Crystal  Symmetry  Case  Theory  Result
La<sub>11</sub>CoNiSb<sub>10</sub>Te  P1, No. 1  double counting: fixed, bands: r2scan, kelvin: 600  r²SCAN+DMFT at 600 K with no U on the anions and a fixed double counting  smaller of the magnetic-ion shares of the valence and conduction band edge states in DMFT, taken as 0 when no gap exists or a wide band sets it 0.00 %
Ca<sub>2</sub>ScPt<sub>3</sub>Ge<sub>4</sub>  P-4m2, No. 115  -  r²SCAN  Fermi-level DOS including spin-orbit effects 0.48 per eV per atom
ordered AgSnSi<sub>0.5</sub>Ge<sub>0.5</sub>Se<sub>4</sub>  C2, No. 5  -  HSE06  computed E<sub>g</sub> 0.0 eV
YLuNb2O8  I-4  -  HSE06  computed E<sub>g</sub> 5.6 eV